Calculated properties

- InGeS (P-3m1), carriers: holes: a thermal average over PBEsol's bands (fitted to HSE06's, with spin-orbit coupling) conductivity effective mass of holes from the HSE06 band structure 0.257 m0